DFT results

formula, symmetry, method, C 2p electron count per atom (filled states), centroid of the occupied C 2p PDOS (E_VBM = 0) [eV], H 1s electron count per atom (filled states), centroid of the occupied H 1s PDOS (E_VBM = 0) [eV], N 2p electron count per atom (filled states), centroid of the occupied N 2p PDOS (E_VBM = 0) [eV]
C26H34Br2N2, No. 2, r2SCAN+rVV10, 2.9, -4.74, 0.7, -5.14, 3.8, -3.83